DFT results

At the r²SCAN+rVV10 level, Ca7LaN3 in P3m1 shows a M_tot (monolayer) of 2.44 μB per formula unit, a layer thickness between outermost atomic planes of 2.78 Å, a layer strain upon isolation from the bulk of 0.4 %, a d_interlayer (bulk) of 6.35 Å and a shortest interlayer contact of 4.14 Å.